Simulation summary

DFT-PBEsol gives Mg₂PdO₄ (Cmmm) a unit cell volume (Z = 2) of 152.6 Å³. rev-vdW-DF2 gives BaCdAlH (P4/nmm) a volume of the unit cell of 188.2 Å³, a number of atoms in the cell of 8 and a volume per atom of 23.53 Å³. DFT-PBEsol predicts that GaB₄As₅ (Cm) has a conventional cell volume of 301.7 Å³ and a number of atoms in the cell of 20. DFT-r2SCAN gives Sc₃Ti₃C₄ (Cm) a volume of the unit cell of 275.2 Å³ and a number of formula units Z of 2. optB86b-vdW gives SbS (P-3m1) a cell volume V of 305.3 Å³, a number of atoms in the cell of 12 and a volume per atom of 25.44 Å³. DFT-r2SCAN gives MoSi2-type Ti2Zn (I4/mmm) a cell volume V of 96.54 Å³, a number of formula units Z of 2 and a volume per atom of 16.09 Å³. r2SCAN+D3(BJ) gives Ga₄Se₃S (Cm) a unit-cell volume of 756.9 Å³, a number of formula units Z of 4 and a volume per atom of 23.65 Å³. r2SCAN+D4 gives marcasite-type RuP₂ a volume of the unit cell of 86.70 Å³ and a number of atoms in the cell of 6.